1. CoPt2Pd2 in I4/mmm, tetragonal: PBEsol+DMFT Sommerfeld coefficient γ 57.95 mJ/(mol K²)
2. NbCoNiAl in F-43m, cubic, under 1.5 GPa: PBEsol+DMFT Sommerfeld coefficient γ 17.956 mJ/(mol K²)
3. Zr4NiGe in P4/mcc, tetragonal, under 6 GPa: PBEsol+DMFT Sommerfeld coefficient γ 14.646 mJ/(mol K²)
4. L10 VPt: PBEsol+DMFT Sommerfeld coefficient γ 4.654 mJ/(mol K²)
5. TiBiS2 in P-6m2, +5.4% shear strain between [11-20] and [0001]: PBEsol+DMFT Sommerfeld coefficient γ 12.772 mJ/(mol K²)
6. MoMn2Al in Fm-3m, cubic, under biaxial strain of -1.5% in the (001) plane: PBEsol+DMFT Sommerfeld coefficient γ 34.996 mJ/(mol K²)
7. VPdNi2Ge2 in P4mm, tetragonal, under 15 GPa: PBEsol+DMFT Sommerfeld coefficient γ 24.108 mJ/(mol K²)
8. Ti2Sn in P-62m, hexagonal: PBEsol+DMFT Sommerfeld coefficient γ 11.802 mJ/(mol K²)
9. PdTeI2 in P2_1/m, monoclinic: PBEsol+DMFT Sommerfeld coefficient γ 0.632 mJ/(mol K²)
10. RuSi in P4/nmm, on the lattice of PtSi: PBEsol+DMFT Sommerfeld coefficient γ 8.262 mJ/(mol K²)
11. MoOBr2 in C2/m, at 6 GPa: PBEsol+DMFT Sommerfeld coefficient γ 4.584 mJ/(mol K²)
12. MgPtPd2 in P4/mmm, tetragonal, under biaxial strain of -2% in the (001) plane: PBEsol+DMFT Sommerfeld coefficient γ 8.272 mJ/(mol K²)